Calculated properties

With Boltzmann equation in r²SCAN+U, we obtain for WMo₂O₆ in P321 (remark: without scattering by spins) a ratio of the best direction's lattice thermal conductivity to the worst's at 300 K by the Boltzmann equation in r2SCAN+U of 1.12, a lattice thermal conductivity in its worst direction at 300 K by the Boltzmann equation in r2SCAN+U of 17.13 W/(m K) and a mean lattice thermal conductivity in r2SCAN+U at 300 K of 18.5 W/(m K).
Calculations on the (100) surface of Ca₂NF in Fd3̄m (Ca-terminated, with NF beneath, from the bulk band edges) with HSE yield a surface electron affinity of 0.37 eV.
Calculations on BaCuAsS₄ in I4̄ with r²SCAN+rVV10 shifted to the HSE06 gap yield a theoretical onset above band gap of 0.05 eV, an onset of direct absorption at 10 per μm of 2.41 eV, a direct absorption at 589 nm of 0.76 per μm and an efficiency of an ideal solar cell 0.5 μm thick by direct absorption of 19.3 %.
With r²SCAN, we obtain for AuCu₂S₂ in I4/mmm a density of states within about 0.4 eV of the Fermi level of 0.202 states/eV per atom.
With r²SCAN, we obtain for Sr₄Nb₂₅O₄₀ in P2/m a mean ε2 of the transitions between bands from 800 to 2500 nm of 7.2, a mean absorption of a small sphere in water from 700 to 1350 nm of 5.8 μm² per μm³ and a mean absorption of a small sphere in water from 400 to 700 nm of 17.4 μm² per μm³.
Calculations on MgSn(BO3)2 in R-3 with G0W0 with spin-orbit coupling yield a theoretical band gap of 7.03 eV.
Calculations on NiAg2Sn2 in P-6m2 (on the lattice of NiCu2Sn2) with r²SCAN yield a lowest optical phonon at the zone centre (negative if imaginary) of 96.27 cm⁻¹.
With r²SCAN, we obtain for PtCu2Zn in P4/mmm an interband ε2 (3 eV) of 10 and an interband ε2 (5 eV) of 6.3.
With r²SCAN+rVV10, we obtain for Y₅In₂Bi₂ in Cmce an electrons per atom (filled shells, Y 4d) of 2.0, a band centre from the Fermi level (filled shells, Y 4d) of -2.06 eV, an electrons per atom (filled shells, In 5s) of 1.1, a band centre from the Fermi level (filled shells, In 5s) of -5.89 eV, an electrons per atom (filled shells, In 5p) of 2.6 and a band centre from the Fermi level (filled shells, In 5p) of -1.78 eV.
With r²SCAN, we obtain for Mg₃Ag₄In₂Ga₂ in P3̄m1 a states at the Fermi level per eV per atom of its element (Ag 4d) of 0.056, a states at the Fermi level per eV per atom of its element (In 5s) of 0.098, a states at the Fermi level per eV per atom of its element (In 5p) of 0.54, a states at the Fermi level per eV per atom of its element (Ga 4s) of 0.065 and a states at the Fermi level per eV per atom of its element (Ga 4p) of 0.61.
With r²SCAN, we obtain for eta-carbide Mo₆Ni₆C an absorption of a small sphere in water (400 to 700 nm) of 10 μm²/μm³ and an absorption of a small sphere in water (700 to 1350 nm) of 2.9 μm²/μm³.
Calculations on Y4RhS3 in Cmmm with r²SCAN yield an electrons per atom (filled shells, Y 4d) of 2.0, an electrons per atom (filled shells, Rh 4d) of 8.5, a band centre from the Fermi level (filled shells, Rh 4d) of -2.57 eV, an electrons per atom (filled shells, S 3p) of 4.7 and a band centre from the Fermi level (filled shells, S 3p) of -5.07 eV.